First-principles data

Compound; Space group; Method; Remark; Result
RuAgCo; Pmm2; DFT (PBEsol); -; "conventional cell volume 81.40 Å³; number of atoms in the cell 6"
monoclinic CaMg5Sn6; C2/m; MACE-MPA-0 (machine-learned potential); doubtful; "conventional cell volume (24 atoms) 589.5 Å³; volume per atom 24.56 Å³"
tetragonal RhNi3; I4/mmm; PET-OMat-S (machine-learned potential); -; conventional cell volume (Z = 2) 93.91 Å³
tetragonal Fe3Ni2; I4/mmm; DFT (PBE); -; conventional cell volume (10 atoms) 114.0 Å³
tetragonal Pd5AlSb; P4/mmm; DFT (r2SCAN); -; conventional cell volume (7 atoms) 115.1 Å³
coesite (SiO2); -; hybrid DFT (HSE06); -; "conventional cell volume 556.1 Å³; number of atoms in the cell 48"
RbGaO2; Pbca; r2SCAN+rVV10; -; conventional cell volume (64 atoms) 1025 Å³
tetragonal CaCu2Si2; I4/mmm; DFT (r2SCAN); -; "conventional cell volume 160.5 Å³; number of formula units Z 2; volume per atom 16.05 Å³"
hexagonal Pb3Si3N8; P-6; hybrid DFT (HSE06); -; "conventional cell volume (14 atoms) 192.2 Å³; volume per atom 13.73 Å³"
SiC; Imm2; PET-OMat-S (machine-learned potential); -; "conventional cell volume 91.47 Å³; number of atoms in the cell 8; volume per atom 11.43 Å³"
trigonal SrZn2Ge2; P-3m1; hybrid DFT (HSE06); -; "conventional cell volume 116.1 Å³; number of atoms in the cell 5; volume per atom 23.22 Å³"
rhombohedral Ca2Al2Ge2Te; R-3m; DFT (r2SCAN); -; "conventional cell volume (hexagonal axes) 518.7 Å³; number of formula units Z 3"
rhombohedral Sb2Se3; R-3m; PET-OMAD-S+D3(BJ) (machine-learned potential); -; "conventional cell volume (hexagonal axes) 372.3 Å³; number of atoms in the cell 15"
triclinic Mn(PO4)(OH); P-1; r2SCAN+U; -; "conventional cell volume (Z = 2) 159.7 Å³; volume per atom 9.980 Å³"
Pt7Ga3; C2/m; DFT (r2SCAN); -; conventional cell volume (20 atoms) 299.2 Å³
orthorhombic MgZn2O3; Pmm2; SevenNet-0 (machine-learned potential); -; "conventional cell volume (12 atoms) 148.6 Å³; volume per atom 12.39 Å³"
tetragonal La2NH3; P42/mcm; HSEsol; -; "conventional cell volume (Z = 2) 193.2 Å³; volume per atom 16.10 Å³"
cyclohexaselenium (Se); -; PET-OMat-S+D3(BJ) (machine-learned potential); doubtful: it relaxed to a cell whose proportions differ from the given one's by over 8%; "conventional cell volume (hexagonal axes) 465.9 Å³; number of atoms in the cell 18"
monoclinic Tl2TeI4Cl2; C2/m; r2SCAN+rVV10; -; conventional cell volume (Z = 2) 642.4 Å³
Cs4Ca2Cl4IBr3; Amm2; DFT (PBEsol); -; "conventional cell volume 1043 Å³; number of formula units Z 2; volume per atom 37.23 Å³"
tetragonal Nb2Co5Ir; I4/mmm; BEEF-vdW; -; "conventional cell volume 203.3 Å³; number of atoms in the cell 16"
monoclinic Sc2GeS5; C2/m; r2SCAN+rVV10; -; "conventional cell volume 696.6 Å³; number of atoms in the cell 32; volume per atom 21.77 Å³"
tetragonal NaScHf2O6; I-42m; MACE-MPA-0 (machine-learned potential); -; "conventional cell volume 251.5 Å³; number of formula units Z 2"
monoclinic FeCo2Ni2; Cm; MACE-MPA-0 (machine-learned potential); -; conventional cell volume (10 atoms) 111.7 Å³
orthorhombic Ba2Sr2Se3Te; Pmmm; DFT (r2SCAN); -; "conventional cell volume (8 atoms) 287.0 Å³; volume per atom 35.87 Å³"
tetragonal LuCoC; P42/mmc; DFT (r2SCAN); -; "conventional cell volume 85.50 Å³; number of atoms in the cell 6; volume per atom 14.25 Å³"
orthorhombic Sc2NiS; Cmcm; DFT (r2SCAN); -; "conventional cell volume (16 atoms) 274.9 Å³; volume per atom 17.18 Å³"
Cd4Mn2S3Se3; P3m1; DFT (PBEsol); -; "conventional cell volume 300.9 Å³; number of formula units Z 1"
B2 LuIr; Pm-3m; r2SCAN+D4; -; "conventional cell volume 36.74 Å³; number of formula units Z 1"
trigonal Li2SiN2; P-3m1; hybrid DFT (HSE06); -; conventional cell volume (5 atoms) 38.75 Å³
Sc3Sb2Te; P-3m1; hybrid DFT (HSE06); -; "conventional cell volume 151.4 Å³; number of formula units Z 1"
triclinic Al2SnSi3O11; P1; SevenNet-0+D3(BJ) (machine-learned potential); -; "conventional cell volume (17 atoms) 231.7 Å³; volume per atom 13.63 Å³"